The (010) surface of Ti3O3N2 (space group Cmcm) (ending in 2 O over 2 Ti) was studied in r²SCAN, where its tensile surface stress averaged over directions equals -0.1 N/m. The (001) surface of BaMg2Au (space group Cmcm) (8.4 Å film) was studied in r²SCAN, where its mean distance to the nearest neighbour equals 2.908 Å, its distance between the film's outermost nuclei equals 7.052 Å and its shortest distance between two atoms equals 2.753 Å. Within r²SCAN, La2NiGa2 (space group C2/m) is found to have a bulk modulus of 60 GPa. Within r2SCANh, Ba2Sn3O8 (space group C2/m) is found to have a net magnetic moment of 0.00 μB per atom. LiTaSeS (space group P63mc) was studied in HSE, where its calculated band gap equals 1.06 eV. Within r²SCAN, InGa2Al2Sb5 (space group I-4m2) is found to have a volume of 30.3 Å³ per atom. Within r2SCAN with HSE06 band edges, H at an interstitial site (H_i) in SrC2O2N2 (space group R3c) (optimal growth conditions for forming the defect) is found to have a formation energy with Fermi level in mid gap of 1.20 eV. Within r²SCAN, Zr2PdSb3 (space group P-4m2) is found to have a quadrupole coupling size (Pd) of 156 MHz and a highest NQR line (Pd) of 46.7 MHz. DyPt4In4 (space group P63/mmc) was studied in r²SCAN, where its resistivity at 300 K (a) equals 11 μΩ cm and its resistivity at 300 K (c) equals 45 μΩ cm. La2Zn5Al3 (space group P-4m2) (at 1.5 gigapascals) was studied in GGA-PBEsol, where its volume equals 19.0 Å³ per atom. Within r²SCAN, Sr2Pt3ZnSn4 (space group P-4m2) is found to have an electrons per atom (filled shells, Sn 5p) of 3.1 and a band centre from the Fermi level (filled shells, Sn 5p) of -3.09 eV. Within r2SCAN+rVV10 with HSE06 band edges, substitutional vanadium on the Sc site in BiScTe3 (space group R3m) is found to have an emission width at 300 K (electron capture at charge 0) of 0.21 eV. Within r²SCAN, TlBa2AcO5 (space group Cmc21) is found to have an energy above hull of 38 meV/atom, a cohesive energy of 5.11 eV/atom, a density of 7.36 g/cm³ and a formation energy with spin-orbit coupling of -2.453 eV/atom. Within r2SCAN+rVV10 with HSE06 band edges, a native Cl interstitial (Cl_i) in Mg2BrCl3 (space group R-3m) is found to have a transition level above valence band (+1/0) of 2.03 eV, a transition level below conduction band (+1/0) of 4.49 eV, a transition level above valence band (0/-1) of 2.51 eV and a transition level below conduction band (0/-1) of 4.01 eV. Mg4Ni2In3 (space group C2/m) was studied in r²SCAN, where its colour CIELAB (L*) equals 81, its colour CIELAB (a*) equals 2, its colour CIELAB (b*) equals -5 and its colour CIELAB (C*) equals 5. Cu2ZnSnSe4 (space group I-42m) (-1% biaxial strain in the (110) plane) was studied in r²SCAN, where its lattice constant a equals 5.685 Å, its lattice constant c equals 11.30 Å, its density equals 5.701 g/cm³, its mean distance to the nearest neighbour equals 2.427 Å, its shortest distance from Zn to its first shell of neighbours equals 2.458 Å and its longest distance from Zn to its first shell of neighbours equals 2.468 Å. Experimentally, unstrained Cu2ZnSnSe4 (stannite, I-42m) has a = 5.684, c = 11.353 Å (XRD) and a density of 5.67 g/cm³ (298 K). LaIr2SnP (space group P4/nmm) was studied in r²SCAN, where its absorption of a small sphere in water (400 to 700 nm) equals 14 μm²/μm³ and its absorption of a small sphere in water (700 to 1350 nm) equals 6.9 μm²/μm³. Within r2SCAN+rVV10, Rb3Rh2Br9 (space group P63/mmc) is found to have a mean phonon frequency (Rb) of 61 cm-1, a mean phonon frequency (Rh) of 193 cm-1 and a mean phonon frequency (Br) of 113 cm-1. Within r²SCAN, Zn2TeS (space group Cm) (at T = 600 K) is found to have a lattice thermal conductivity (a) of 4.4 W/(m K), a lattice thermal conductivity (b) of 5.2 W/(m K) and a lattice thermal conductivity (c) of 4.5 W/(m K). Substitutional Ti on the C site (TiC) in Si2(CN2)N2 (space group Aea2) was studied in r2SCAN with HSE06 band edges, where its unpaired electrons (charge -4) equals 0.00. CdPb4Te5 (space group I4/mmm) was studied in PET-OMat-S (machine-learned potential), where its elastic constant C44 equals 9.72 GPa, its Poisson's ratio (Hill average) equals 0.304, its longitudinal speed of sound in a polycrystal equals 2.850 km/s, its transverse speed of sound in a polycrystal equals 1.513 km/s and its elastic Debye temperature equals 155.1 K. Within HSE, stannite Cu2HgSnSe4 (space group I-42m) (+2% biaxial strain in the (001) plane) is found to have a calculated smallest direct gap of 0.209 eV. Experimentally, unstrained Cu2HgSnSe4 (stannite, I-42m) has a band gap of 0.17 eV (300 K, direct). CaCN2 (space group R-3m) was studied in r2SCAN+rVV10, where its formation energy equals -1.06 eV per atom. In the lab, it shows a formation enthalpy of -350.6 kJ/mol (F5_1, 298 K). Within r2SCAN+rVV10 shifted to the HSE06 gap, Tl3Sc3PaS8 (space group R-3m) is found to have a refractive index at long wavelengths of 2.74, an electronic permittivity of 7.52, a refractive index at 589 nm of 2.70, a birefringence at long wavelengths of 0.019, a birefringence at 589 nm of 0.058 and an onset of direct absorption at 1 per μm of 0.98 eV.